Simulation summary

According to r²SCAN+rVV10, molybdenum pentoxide (P2_1/c) has a magnetic moment of 0.00 μB per formula unit. At the DFT (r2SCAN) level, Zn2IrHf (Fm-3m) shows a total magnetization of 0.00 μB per formula unit. At the r²SCAN+rVV10 level, Ba5Bi2O2 (P4/mmm) shows a total spin moment of 0.00 μB per formula unit. At the r²SCAN+rVV10 level, U2La3Sb4 (P6_3/mcm) (remark: the magnetic order is undecided) shows a magnetic moment per formula unit of 9.38 μB. According to DFT (PBEsol), Mn6ScGe6 (P6/mmm) (remark: other calculations of this phase find no net moment) has a net moment of 11.48 μB/formula unit. At the WC level, Fe2YMg2 (I4/mmm) (remark: another spin order may be lower) shows a net moment per formula unit of 3.61 μB. According to r²SCAN+U, Os2MnO6 (R3) has a total magnetization per formula unit of 5.00 μB. According to r²SCAN+U, Pb2MnReO6 (C2/m) has a total spin moment per formula unit of 4.0 μB.